Calculated properties

| Compound | Space group | System | Method | Remark | Result |
|---|---|---|---|---|---|
| CGe5Si2 | Cmm2, no. 35 | neutral V_{Si} defect, 32-site supercell | HSE06 | - | DOS within ~0.4 eV of EF 0.170 states/eV per atom |
| Ag2AlBSe4 | I-4, no. 82 | evaluated at temperature T = 300 K | r2SCAN | - | κL,a 0.81 W m-1 K-1; LTC along the b-axis 0.81 W m-1 K-1; lattice thermal conductivity along [001] 0.61 W m-1 K-1 |
| BaCdOS | P63mc, no. 186 | - | PBEsol | - | B0 57 GPa |
| Co2Ga4Ru | I4/mmm, no. 139 | - | r2SCAN | - | density of states at the Fermi energy 0.25 per eV per atom |
| Al2B4N5As | Cm | - | HSEsol | - | theoretical widest band gap in the vicinity of the Fermi level 0.529 eV; theoretical HOMO-LUMO energy gap ΔEHL 0.529 eV |
| Au2Mg3Sr | P6/mmm, no. 191 | - | r2SCAN | - | shear modulus 23.5 GPa; tensile modulus 61.8 GPa; Poisson ratio 0.32; ρ 6.63 g/cm³; bulk modulus (K) 55.4 GPa; universal anisotropic index 0.18 |
| AlSc2Zn3 | Fmmm, no. 69 | - | r2SCAN | - | Bader volume averaged over Sc sites 12.1 Å^3; Bader volume averaged over Zn sites 21.1 Å^3; Bader volume averaged over Al sites 17.2 Å^3 |
| As4Be2SiSn | I-4, no. 82 | evaluated at temperature T = 300 K | r2SCAN | - | cubic-to-harmonic force ratio in percent at classical thermal displacements 15; percentage share of four-phonon interactions in the scattering of heat-conducting phonons 6; 100 × κC/(κP + κC) 0.00 |
| Cl6Cu2Ga | P-1, no. 2 | - | r2SCAN+rVV10 | - | atomic volume 24.1 Å³/atom |
| AlLa2Ni2 | Immm, no. 71 | - | MS-B86bl | - | DOS within ~0.2 eV of EF 0.773 states/eV per atom |
| Cr3Se4 | P-3m1, no. 164 | - | r2SCAN+rVV10 | - | unscreened intraband plasma energy 1.50 eV; lowest principal unscreened plasma frequency 1.04 eV; lowest bulk plasmon energy 19.74 eV; absorptance averaged over the solar spectrum in the opaque limit 62 %; T_vis of a 10 nm film 51 %; hyperbolic window width 0.00 eV |
| MgScPt4Ge2 | Amm2 | - | optB88-vdW | doubtful: it includes the strain energy of another functional's geometry | formation energy per atom -0.77 eV per atom |